DFT results

## ZrFeBC (P4mm)
MACE-MPA-0 (machine-learned potential) results
unit cell volume: 87.39 Å³
number of atoms in the cell: 8
volume per atom: 10.92 Å³

## silver gold fluoride AgAuF₅ (C2/c)
r2SCAN results
unit cell volume (Z = 4): 458.6 Å³

## orthorhombic perovskite O₃ScSm
MACE-MPA-0 (machine-learned potential) results
unit cell volume (Z = 4): 258.8 Å³

## CrNbO₆SnSr (F-43m)
PBE results
remark: not the ground state
unit cell volume: 501.2 Å³
number of formula units Z: 4
volume per atom: 12.53 Å³

## lead magnesium oxide Pb₃Mg₂O₈ (C2/m)
HSEsol results
unit cell volume: 343.5 Å³
number of formula units Z: 2

## barium vanadium oxide BaV₄O₉ (P4/n)
r²SCAN+U results
unit cell volume (Z = 2): 412.2 Å³

## vacancy-ordered double perovskite Cl₆Rb₂Zr
PBEsol results
unit cell volume (Z = 4): 1031 Å³

## Heusler Co2MnSb (Fm-3m)
r2SCAN results
unit cell volume: 213.2 Å³
number of formula units Z: 4

## intermetallic Pt₂Pd₃ (C2/m)
EAM (force field) results
unit cell volume (Z = 2): 147.0 Å³

## titanium tin sulfide TiSnS₄ (Cm)
PBE+D3(BJ) results
unit cell volume (24 atoms): 496.0 Å³

## RbMn2(PO4)2 (P-1)
r2SCAN results
unit cell volume: 181.1 Å³
number of formula units Z: 1

## K2CuO2 (Cmmm)
r²SCAN+rVV10 results
unit cell volume (Z = 2): 152.2 Å³
volume per atom: 15.22 Å³

## intermetallic La₈CoCu₂ (C2/m)
r2SCAN results
unit cell volume: 687.7 Å³
number of formula units Z: 2

## Eu2H2O (P-3m1)
r2SCAN results
unit cell volume (5 atoms): 73.55 Å³

## cobalt hydride Co₈H (P-3m1)
r2SCAN results
unit cell volume: 176.6 Å³
number of formula units Z: 2

## intermetallic BaAl₂ (P4/nmm)
r2SCAN results
unit cell volume (Z = 2): 176.8 Å³